1. α-cristobalite silicon(IV) oxide [No. 92]: SevenNet-0+D3(BJ) (machine-learned potential) volume of the conventional unit cell (12 atoms) 166.3 Å³, volume per atom 13.86 Å³
2. L12 MnPt₃ [No. 221]: DFT (PBEsol) volume of the conventional unit cell 58.04 Å³, number of atoms in the cell 4
3. orthorhombic antiperovskite Ba₃GeO: r²SCANh volume of the conventional unit cell (20 atoms) 621.0 Å³
4. NiMo [Pm-3m]: r2SCAN meta-GGA volume of the conventional unit cell (2 atoms) 26.29 Å³, volume per atom 13.15 Å³